Computed values

Formula	Space group	Functional	Remark	Result
Ba5Mg	P-62m, hexagonal	DFT (PBEsol)	without LO-TO splitting	top optical phonon 112 cm⁻¹
Ag2CoV2S6	C2/m, monoclinic	r2SCAN meta-GGA	-	magnetisation 0.16 T